Computed values

* HfAgCsTe<sub>3</sub> (space group P2<sub>1</sub>/m), substitutional Ba on the Cs site (Ba<sub>Cs</sub>): r2SCAN+rVV10 with HSE06 band edges (+1/0) level relative to the valence band maximum 0.73 eV, donor ionization energy (+1/0) 0.05 eV
* amorphous Y<sub>40</sub>O<sub>60</sub> (at.%), substitutional Gd on the Y site (Gd<sub>Y</sub>), site average: HSE06 hybrid DFT (remark: this method failed its lab check; a learned potential made the glass; the carrier often lies away from the defect) acceptor ionization energy (0/−1) 4.80 eV, (0/−1) level's depth below the conduction band minimum 0.39 eV